Simulation summary

[r2SCAN meta-GGA] Ni9MoGe2 in P4/mmm: mean Bader charge (Mo) = 0.78 e, mean Bader charge (Ni) = -0.12 e, mean Bader charge (Ge) = 0.16 e
[r2SCAN+rVV10 with HSE06 band edges] Ge8Se7S in P-1, V_Se defect, 2i site at (0.39, 0.41, 0.65), under the growth conditions most favorable for the defect (remark: further charges may be stable): formation energy with Fermi level in mid gap = 1.88 eV
[r2SCAN meta-GGA] MgTiPd2Cu2Al2 in P-4m2: bulk modulus = 134 GPa
[DFT (PBEsol)] Bi2Se3 (bismuth triselenide) in P2_1/m: theoretical smallest direct gap = 0.932 eV; vs lab value: Bi2Se3 (R-3m): band gap 0.3 eV (298 K)